Computed values

We ran r2SCAN on tetragonal HgAgF4 (space group P4/mbm, #127) and found that its total magnetic moment is 0.00 μB per formula unit.

When tetragonal Mn3NbHf2 (space group P4/mmm, #123) is calculated with PBEsol, the total spin moment is 0.32 μB per formula unit.